{"formula": "CaPd2Sn2", "sg": "P4/nmm", "xc": "r2SCAN meta-GGA", "energy above hull [meV/atom]": 11, "cohesive energy [eV/atom]": 4.06, "states at Fermi level [per eV per atom]": 0.43, "unenhanced Sommerfeld coefficient [mJ/(mol K²)]": 5.10, "density [g/cm³]": 7.31, "formation energy with spin-orbit coupling [eV/atom]": -0.692}